First-principles data

Hf₂SnTa (Ama2, orthorhombic) by DFT-PBEsol → calculated bandgap energy 0.00 eV